When Fe6BP [C2] is calculated with r2SCAN, the field gradient Vzz (B) is 0.45 ×10²¹ V/m², the field gradient's asymmetry (B) is 0.41, the quadrupole coupling size (B) is 0.437 MHz, the highest NQR line (B) is 0.225 MHz, the field gradient Vzz (P) is 1.77 ×10²¹ V/m² and the field gradient's asymmetry (P) is 0.67.
We ran r2SCAN on Ti2FeNiBi2 [I-42d, no. 122] and found that its field gradient Vzz (Ti) is -1.87 ×10²¹ V/m², its field gradient's asymmetry (Ti) is 0.82, its quadrupole coupling size (Ti) is 11.1 MHz, its highest NQR line (Ti) is 2.22 MHz, its field gradient Vzz (Fe) is 0.41 ×10²¹ V/m² and its field gradient's asymmetry (Fe) is 0.00.
When ordered K0.5Na0.5AgSe [P-3m1, no. 164] is calculated with r2SCAN+rVV10, the field gradient Vzz (K) is -0.159 ×10²¹ V/m², the field gradient's asymmetry (K) is 0.00, the quadrupole coupling size (K) is 0.231 MHz, the highest NQR line (K) is 0.116 MHz, the field gradient Vzz (Na) is 0.26 ×10²¹ V/m² and the field gradient's asymmetry (Na) is 0.00.
When RbAgCdTe2 [I-4m2, no. 119] is calculated with r2SCAN+rVV10, the field gradient Vzz (Cd) is -0.98 ×10²¹ V/m², the field gradient's asymmetry (Cd) is 0.00, the field gradient Vzz (Te) is -11.3 ×10²¹ V/m² and the field gradient's asymmetry (Te) is 0.46.
When Y4GeTe3 [I4/mmm, no. 139] is calculated with r2SCAN+rVV10, the field gradient Vzz (Ge) is -5.55 ×10²¹ V/m², the field gradient's asymmetry (Ge) is 0.00, the quadrupole coupling size (Ge) is 26.3 MHz and the highest NQR line (Ge) is 4.39 MHz.
We ran r2SCAN+rVV10 on FrGdZnTe3 [Cmcm] and found that its field gradient Vzz (Fr) is 10.1 ×10²¹ V/m², its field gradient's asymmetry (Fr) is 0.46, its field gradient Vzz (Gd) is 5.07 ×10²¹ V/m², its field gradient's asymmetry (Gd) is 0.23, its quadrupole coupling size (Gd) is 156 MHz and its highest NQR line (Gd) is 78.5 MHz.
When La2Pt2Cu [Immm, no. 71] is calculated with r2SCAN, the field gradient Vzz (La) is 6.68 ×10²¹ V/m², the quadrupole coupling size (La) is 33.3 MHz, the highest NQR line (La) is 7.05 MHz, the field gradient Vzz (Cu) is 7.56 ×10²¹ V/m² and the field gradient's asymmetry (Cu) is 0.68.
When LaMg2Bi2 [P-3m1, no. 164] is calculated with r2SCAN+rVV10, the field gradient Vzz (La) is -0.34 ×10²¹ V/m², the field gradient's asymmetry (La) is 0.00, the quadrupole coupling size (La) is 1.69 MHz, the highest NQR line (La) is 0.362 MHz, the field gradient Vzz (Mg) is -0.12 ×10²¹ V/m² and the field gradient's asymmetry (Mg) is 0.00.
When CaYPdPt [Amm2, no. 38] is calculated with r2SCAN, the field gradient Vzz (Ca) is -0.88 ×10²¹ V/m², the field gradient's asymmetry (Ca) is 0.36, the quadrupole coupling size (Ca) is 0.871 MHz, the highest NQR line (Ca) is 0.184 MHz, the field gradient Vzz (Y) is 3.79 ×10²¹ V/m² and the field gradient's asymmetry (Y) is 0.62.
We ran r2SCAN+rVV10 on NaTeBr4 [Cccm, no. 66] and found that its field gradient Vzz (Na) is 0.14 ×10²¹ V/m², its field gradient's asymmetry (Na) is 0.38, its quadrupole coupling size (Na) is 0.362 MHz, its highest NQR line (Na) is 0.185 MHz, its field gradient Vzz (Te) is 37.6 ×10²¹ V/m² and its field gradient's asymmetry (Te) is 0.05.
We ran r2SCAN on Mg2Ag6Zn3 [C2/m, no. 12] and found that its field gradient Vzz (Mg) is -0.76 ×10²¹ V/m², its field gradient's asymmetry (Mg) is 0.61, its quadrupole coupling size (Mg) is 3.65 MHz and its highest NQR line (Mg) is 1.03 MHz.
When Ca3Pd3Zn2 [Cmcm, no. 63] is calculated with r2SCAN, the field gradient Vzz (Zn) is 2.36 ×10²¹ V/m², the field gradient's asymmetry (Zn) is 0.04, the quadrupole coupling size (Zn) is 6.97 MHz and the highest NQR line (Zn) is 2.09 MHz.
We ran r2SCAN on ordered RhSn0.25Si0.75 [Pm, no. 6] and found that its field gradient Vzz (Sn) is -13.0 ×10²¹ V/m² and its field gradient's asymmetry (Sn) is 0.73.
When Na2SnGeO5 [P4/nmm, no. 129] is calculated with r2SCAN, the field gradient Vzz (Na) is -1.24 ×10²¹ V/m², the field gradient's asymmetry (Na) is 0.26, the quadrupole coupling size (Na) is 3.11 MHz, the highest NQR line (Na) is 1.57 MHz, the field gradient Vzz (Sn) is -7.37 ×10²¹ V/m² and the field gradient's asymmetry (Sn) is 0.00.
We ran r2SCAN+U on Cr4OF11 [P1] and found that its field gradient Vzz (O) is -10.7 ×10²¹ V/m², its field gradient's asymmetry (O) is 0.94, its quadrupole coupling size (O) is 6.65 MHz and its highest NQR line (O) is 1.77 MHz.
We ran r2SCAN on ScHf2P [Cmcm, no. 63] and found that its field gradient Vzz (Sc) is 2.71 ×10²¹ V/m², its field gradient's asymmetry (Sc) is 0.84, its quadrupole coupling size (Sc) is 14.4 MHz, its highest NQR line (Sc) is 2.86 MHz, its field gradient Vzz (Hf) is -2.69 ×10²¹ V/m² and its field gradient's asymmetry (Hf) is 0.32.
We ran r2SCAN on Mg14CdZnO16 [P4/mmm] and found that its field gradient Vzz (Cd) is -7.54 ×10²¹ V/m², its field gradient's asymmetry (Cd) is 0.00, its field gradient Vzz (Zn) is 0.52 ×10²¹ V/m², its field gradient's asymmetry (Zn) is 0.00, its quadrupole coupling size (Zn) is 1.52 MHz and its highest NQR line (Zn) is 0.457 MHz.
When Sr2AuF6 [Cmce] is calculated with r2SCAN, the field gradient Vzz (Sr) is 1.75 ×10²¹ V/m², the field gradient's asymmetry (Sr) is 0.81, the quadrupole coupling size (Sr) is 12.9 MHz and the highest NQR line (Sr) is 2.04 MHz.
We ran r2SCAN+rVV10 on TlV3O6(SeO3)2 [P63, no. 173] and found that its field gradient Vzz (Tl) is 3.19 ×10²¹ V/m², its field gradient's asymmetry (Tl) is 0.00, its field gradient Vzz (V) is -5.70 ×10²¹ V/m², its field gradient's asymmetry (V) is 0.71, its quadrupole coupling size (V) is 7.16 MHz and its highest NQR line (V) is 1.45 MHz.
We ran r2SCAN on Zr3Rh2Ir [Cmmm, no. 65] and found that its field gradient Vzz (Rh) is 1.21 ×10²¹ V/m² and its field gradient's asymmetry (Rh) is 0.30.
When Sr2Au4Zn5 [Fmmm, no. 69] is calculated with r2SCAN, the field gradient Vzz (Sr) is 7.62 ×10²¹ V/m², the field gradient's asymmetry (Sr) is 0.29, the quadrupole coupling size (Sr) is 56.2 MHz and the highest NQR line (Sr) is 9.30 MHz.
When C8H12Cl2N4Zn [P-1, no. 2] is calculated with r2SCAN+rVV10, the field gradient Vzz (Zn) is 5.12 ×10²¹ V/m², the field gradient's asymmetry (Zn) is 0.34, the quadrupole coupling size (Zn) is 15.1 MHz and the highest NQR line (Zn) is 4.44 MHz.
We ran r2SCAN on Ta4Mn3Ru [Pmmm] and found that its field gradient Vzz (Ru) is 3.32 ×10²¹ V/m², its field gradient's asymmetry (Ru) is 0.34, its quadrupole coupling size (Ru) is 36.9 MHz and its highest NQR line (Ru) is 10.8 MHz.
When V2NiPt5 [Pbam, no. 55] is calculated with r2SCAN, the field gradient Vzz (V) is -1.03 ×10²¹ V/m², the field gradient's asymmetry (V) is 0.21, the quadrupole coupling size (V) is 1.30 MHz, the highest NQR line (V) is 0.277 MHz, the field gradient Vzz (Ni) is -1.35 ×10²¹ V/m² and the field gradient's asymmetry (Ni) is 0.54.